First-principles data

Al₂GaP₃ [I4̄m2], under uniaxial strain of -0.8% in the [001] direction / PBE0@PBE (remark: doubtful: the k-mesh, or the interpolation on it, may be too coarse) / calculated energy band gap: 2.82 eV
Cu₃NbS₂Se₂ [Cmm2] / hybrid DFT (HSE06) / calculated energy band gap: 2.29 eV
Tl3TaO4 [P63] / hybrid DFT (HSE06) / calculated energy band gap: 3.84 eV
hexagonal Li₃P, +1.5% isotropic strain within the (112̄0) plane / GW (G0W0 from PBE) / calculated energy band gap: 1.44 eV